SevenNet-0 (machine-learned potential) run on YSc2In3Te6 in C2/m finished: enthalpy of formation = -0.92 eV atom⁻¹
DFT-r2SCAN run on Cd7S3SeTe3 in R3m finished: enthalpy of formation = -0.53 eV atom⁻¹
rev-vdW-DF2 run on SrSeS in Cmcm finished: enthalpy of formation = -1.42 eV atom⁻¹
r2SCAN+rVV10 run on RbLi2YCl6 in R-3 finished: enthalpy of formation = -2.39 eV atom⁻¹
WC run on GaAsTe2 in R-3m finished: enthalpy of formation = -0.09 eV atom⁻¹
r2SCAN+D3(BJ) run on Ca2Pd2Zn in Immm finished: enthalpy of formation = -0.70 eV atom⁻¹
DFT-r2SCAN run on MgCdSb2 in P212121 finished: enthalpy of formation = -0.24 eV atom⁻¹
rev-vdW-DF2 run on HfSnPt2Se8 in P2/m finished: enthalpy of formation = -0.57 eV atom⁻¹
BLYP run on RbAgCaH4 in I4mm finished: enthalpy of formation = -0.16 eV atom⁻¹
DFT-r2SCAN run on Tl2AlGe4BO12 in I-4 finished: enthalpy of formation = -1.94 eV atom⁻¹
DFT-r2SCAN run on Er2Mo2C3 in C2/m finished: enthalpy of formation = -0.46 eV atom⁻¹
DFT-r2SCAN run on TaMoFe4 in F-43m finished: enthalpy of formation = 0.01 eV atom⁻¹
r2SCAN+rVV10 run on C13H13CuKN2O3S in P-1 finished: enthalpy of formation = -0.28 eV atom⁻¹
PBEsol+D3 run on SrCu2GeS4 in I-42m (remark: doubtful: it includes the strain energy of another functional's geometry) finished: enthalpy of formation = -0.86 eV atom⁻¹
DFT-HSE06 run on TiW2Al2 in P4/mbm finished: enthalpy of formation = -0.09 eV atom⁻¹
DFT-HSE06 run on Mg4ZnS2Te3 in R3m finished: enthalpy of formation = -1.11 eV atom⁻¹
DFT-r2SCAN run on Sc4PdCu2Ag in R-3m finished: enthalpy of formation = -0.42 eV atom⁻¹
DFT-r2SCAN run on AgSeS in R3m finished: enthalpy of formation = -0.04 eV atom⁻¹
r2SCAN+rVV10 run on Rb3ScU2Se6 in C2/m finished: enthalpy of formation = -1.69 eV atom⁻¹
DFT-r2SCAN run on SrAu2SiSe4 in I222 finished: enthalpy of formation = -0.80 eV atom⁻¹
DFT-r2SCAN run on Li2Ti2Ir2GaSi in P-4m2 finished: enthalpy of formation = -0.81 eV atom⁻¹
DFT-r2SCAN run on Th7Rh3 in P63mc finished: enthalpy of formation = -0.61 eV atom⁻¹ [measured: formation enthalpy -0.7849 eV/atom (hexagonal, 298 K)]
DFT-r2SCAN run on ScNiCu in Pnma finished: enthalpy of formation = -0.33 eV atom⁻¹
DFT-r2SCAN run on La3ScSi2 in Immm finished: enthalpy of formation = -0.58 eV atom⁻¹
OFR2 run on BaAu2BP in I4mm finished: enthalpy of formation = -0.34 eV atom⁻¹
DFT-r2SCAN run on CaCuPdF6 in P42nm finished: enthalpy of formation = -2.44 eV atom⁻¹
WC run on BaAu6Ge in R-3m (remark: doubtful: it includes the strain energy of another functional's geometry) finished: enthalpy of formation = -0.17 eV atom⁻¹
DFT-r2SCAN run on Ti3CuN in Cmcm finished: enthalpy of formation = -0.94 eV atom⁻¹
DFT-r2SCAN run on Rb2PaW3O12 in R-3m finished: enthalpy of formation = -2.61 eV atom⁻¹
r2SCAN+U run on HfW24O50 in P1 finished: enthalpy of formation = -1.98 eV atom⁻¹
r2SCAN+U run on GdV0.25Ga0.75O3 in Pnma, random mixed crystal finished: enthalpy of formation = -3.08 eV atom⁻¹
DFT-r2SCAN run on NaBa3IrO6 in R-3c finished: enthalpy of formation = -2.25 eV atom⁻¹